Computed values

r2SCAN predicts that Pd12Cu6Au (space group R-3) has an electric field gradient Vzz at Cu of 0.56 ×10²¹ V/m², an EFG asymmetry parameter η at the Cu site of 0.78, an absolute value of eQV_zz/h at the copper nucleus of 2.96 MHz and a highest NQR transition frequency for Cu of 1.62 MHz.

r2SCAN+rVV10 predicts that CsI₂ (space group I4/mmm) has an electric field gradient Vzz at Cs of 2.12 ×10²¹ V/m², an EFG asymmetry parameter η at the Cs site of 0.00, an absolute value of eQV_zz/h at the cesium nucleus of 0.176 MHz and a highest NQR transition frequency for Cs of 0.038 MHz.

r2SCAN+rVV10 predicts that Y₂(CO₃)₂(C₂O₄)·2H₂O (space group Cmcm) has an electric field gradient Vzz at Y of 2.85 ×10²¹ V/m², an EFG asymmetry parameter η at the Y site of 0.33, an electric field gradient Vzz at H of 3.55 ×10²¹ V/m², an EFG asymmetry parameter η at the H site of 0.14, an absolute value of eQV_zz/h at the hydrogen nucleus of 0.245 MHz and a highest NQR transition frequency for H of 0.192 MHz.

r2SCAN+U gives Ca2WMoO6 (space group P21/c) an electric field gradient Vzz at Ca of -2.87 ×10²¹ V/m², an EFG asymmetry parameter η at the Ca site of 0.55, an absolute value of eQV_zz/h at the calcium nucleus of 2.83 MHz, a highest NQR transition frequency for Ca of 0.588 MHz, an electric field gradient Vzz at W of 15.7 ×10²¹ V/m² and an EFG asymmetry parameter η at the W site of 0.09.

r2SCAN+U+rVV10 predicts that RbWCl₆ (space group C2/c) has an electric field gradient Vzz at Rb of -1.27 ×10²¹ V/m², an EFG asymmetry parameter η at the Rb site of 0.83, an absolute value of eQV_zz/h at the rubidium nucleus of 4.08 MHz, a highest NQR transition frequency for Rb of 2.26 MHz, an electric field gradient Vzz at W of 28.1 ×10²¹ V/m² and an EFG asymmetry parameter η at the W site of 0.62.

r2SCAN predicts that TaNbO₄ (space group C2/m) has an electric field gradient Vzz at Ta of -22.1 ×10²¹ V/m², an EFG asymmetry parameter η at the Ta site of 0.31, an absolute value of eQV_zz/h at the tantalum nucleus of 1694 MHz, a highest NQR transition frequency for Ta of 359 MHz, an electric field gradient Vzz at Nb of -8.75 ×10²¹ V/m² and an EFG asymmetry parameter η at the Nb site of 0.82.

r2SCAN predicts that Zr₄Os₂C (space group Fd-3m) has an electric field gradient Vzz at C of 0.45 ×10²¹ V/m² and an EFG asymmetry parameter η at the C site of 0.00.

r2SCAN+rVV10 predicts that BaYAuTe2S (space group Cmcm) has an electric field gradient Vzz at Ba of -1.10 ×10²¹ V/m², an EFG asymmetry parameter η at the Ba site of 0.60, an absolute value of eQV_zz/h at the barium nucleus of 6.27 MHz, a highest NQR transition frequency for Ba of 3.32 MHz, an electric field gradient Vzz at Y of -1.59 ×10²¹ V/m² and an EFG asymmetry parameter η at the Y site of 0.77.

r2SCAN+U predicts that Ca4Al3CrSiBO14 (space group P1) has an electric field gradient Vzz at Cr of -1.22 ×10²¹ V/m², an EFG asymmetry parameter η at the Cr site of 0.62, an absolute value of eQV_zz/h at the chromium nucleus of 4.43 MHz, a highest NQR transition frequency for Cr of 2.36 MHz, an electric field gradient Vzz at Si of -2.68 ×10²¹ V/m² and an EFG asymmetry parameter η at the Si site of 0.08.

r2SCAN gives Sr₂PtRhO₆ (space group C2/m) an electric field gradient Vzz at Sr of 6.15 ×10²¹ V/m², an EFG asymmetry parameter η at the Sr site of 1, an absolute value of eQV_zz/h at the strontium nucleus of 45.4 MHz, a highest NQR transition frequency for Sr of 6.91 MHz, an electric field gradient Vzz at Rh of -12.8 ×10²¹ V/m² and an EFG asymmetry parameter η at the Rh site of 0.21.

r2SCAN predicts that Mg4Ag3In (space group P4/mmm) has an electric field gradient Vzz at Mg of -0.14 ×10²¹ V/m², an EFG asymmetry parameter η at the Mg site of 0.17, an absolute value of eQV_zz/h at the magnesium nucleus of 0.692 MHz, a highest NQR transition frequency for Mg of 0.206 MHz, an electric field gradient Vzz at In of -0.27 ×10²¹ V/m² and an EFG asymmetry parameter η at the In site of 0.00.

r2SCAN gives Eu3Rh4Al12 (space group P63/mmc) an electric field gradient Vzz at Eu of 14.6 ×10²¹ V/m², an EFG asymmetry parameter η at the Eu site of 0.16, an absolute value of eQV_zz/h at the europium nucleus of 319 MHz and a highest NQR transition frequency for Eu of 95.1 MHz.

r2SCAN+rVV10 gives Rb₂HgZn₂Br₆ (space group P-1) an electric field gradient Vzz at Rb of 1.70 ×10²¹ V/m², an EFG asymmetry parameter η at the Rb site of 0.49, an absolute value of eQV_zz/h at the rubidium nucleus of 5.48 MHz, a highest NQR transition frequency for Rb of 2.85 MHz, an electric field gradient Vzz at Zn of -5.40 ×10²¹ V/m² and an EFG asymmetry parameter η at the Zn site of 0.78.

r2SCAN predicts that Y₃Ti₃Rh₉Si₂ (space group P-62m) has an electric field gradient Vzz at Si of -0.94 ×10²¹ V/m² and an EFG asymmetry parameter η at the Si site of 0.00.

r2SCAN predicts that Na2B2S7 (space group C2/c) has an electric field gradient Vzz at Na of -0.33 ×10²¹ V/m², an EFG asymmetry parameter η at the Na site of 0.38, an absolute value of eQV_zz/h at the sodium nucleus of 0.826 MHz, a highest NQR transition frequency for Na of 0.423 MHz, an electric field gradient Vzz at B of -0.136 ×10²¹ V/m² and an EFG asymmetry parameter η at the B site of 0.97.

r2SCAN gives CrNiPt₂ (space group I4/mmm) an electric field gradient Vzz at Cr of 1.57 ×10²¹ V/m², an absolute value of eQV_zz/h at the chromium nucleus of 5.71 MHz and a highest NQR transition frequency for Cr of 2.85 MHz.